Calculated properties

ZrPt2S2Te4 (space group P3m1), Se substituting for S (site 2 of 2), 1 in 8 | OFR2 | density of states within about 0.4 eV of the Fermi level: 0.393 states/eV per atom
C4H12Cu2F4N2O4 (space group C2/c) | r2SCAN+rVV10 | bulk over shear modulus: 2.06 | longitudinal sound speed: 3.84 km/s | transverse sound speed: 2.08 km/s | mean sound speed: 2.32 km/s | Debye temperature: 334 K | minimum lattice thermal conductivity: 1.0 W/(m K)
Ag3BrI2 (space group Imm2) | PET-OMat-S (machine-learned potential) (remark: without LO-TO splitting) | highest zone-center phonon frequency: 116 cm-1
SnPdTe3Se (space group P3m1) | MACE-MPA-0 (machine-learned potential) | volume: 26.7 Å³/atom
stannite Cu2BeSnS4 | AMSET without the carriers' screening of phonons (r2SCAN's bands fitted to HSE06's, with spin-orbit coupling) | share of polar phonons in the pure crystal's scattering of holes at 600 K: 97 % | ratio of the best axis's peak power factor with holes at 600 K by AMSET to the worst axis's at that doping: 1.3 | peak power factor with holes at 600 K by AMSET along the best axis: 22.3 μW/(cm K²) | conductivity with 10¹⁹ holes per cm³ at 600 K by AMSET: 34 S/cm | mobility with 10¹⁹ holes per cm³ at 600 K by AMSET: 21 cm²/(V s)
EuCdBi2 (space group I4/mmm) | r2SCAN+rVV10 | plasma frequency: 2.81 eV | rms Fermi velocity: 4.01 ×10⁵ m/s | resistivity times mean free path: 33.0 ×10⁻¹⁶ Ω m² | lowest plasma frequency: 0.97 eV | highest plasma frequency: 3.37 eV | resistivity times mean free path along best axis: 24.6 ×10⁻¹⁶ Ω m²
Mg2CoTa2O8 (space group C2/c) | r2SCAN+U | bulk over shear modulus: 2.23 | longitudinal sound speed: 6.03 km/s | transverse sound speed: 3.19 km/s | mean sound speed: 3.57 km/s | Debye temperature: 476 K | minimum lattice thermal conductivity: 1.4 W/(m K)
CuPtSbS3 (space group P212121), temperature: 300 | Boltzmann equation in the hybrid HSE06 | mean lattice thermal conductivity at 300 K by the Boltzmann equation in HSE06: 3.68 W/(m K) | lattice thermal conductivity in its worst direction at 300 K by the Boltzmann equation in HSE06: 2.66 W/(m K) | ratio of the best direction's lattice thermal conductivity to the worst's at 300 K by the Boltzmann equation in HSE06: 2.08 | mean width of the phonons, as a share of their frequency, at 300 K by the Boltzmann equation in HSE06: 1.41 % | share of the lattice thermal conductivity that is tunnelling between modes at 300 K by the Boltzmann equation in HSE06: 3.51 %
PrMn2GeSi (space group I4mm), (112) surface | r²SCAN | surface energy: 1.32 J/m2
BaCu2GeS4 (space group P3121), point defect Co(Cu), in the growth regime where the defect forms most readily | r2SCAN with HSE06 band edges (remark: further charges may be stable) | formation energy with Fermi level in mid gap: 0.58 eV
ZrTi5N5 (space group Cm), dilute solid solution of copper | r²SCAN | heat of solution of Cu: 2.52 eV | heat of solution of Cu at saturation: 2.62 eV | change of volume by one atom of Cu: 10.1 Å³ | excess of the heat at saturation over that from the element: 0.10 eV
KBePO4 (space group Pna21) | HSE06 | calculated least direct gap: 7.21 eV | calculated band gap with spin-orbit coupling: 7.21 eV